First-principles data

We ran r2SCAN+U on K2FeF6 [C2/m] and found that its volume is 14.1 Å³ per atom.
When Co7Sc4Ge6 [#229] is calculated with r2SCAN meta-GGA, the mean linear thermal expansion (100 K) is 6.4 ppm/K, the mean linear thermal expansion (200 K) is 10.3 ppm/K, the mean linear thermal expansion (300 K) is 11.5 ppm/K, the mean linear thermal expansion (400 K) is 12.0 ppm/K, the mean linear thermal expansion (500 K) is 12.2 ppm/K and the mean linear thermal expansion (700 K) is 12.5 ppm/K.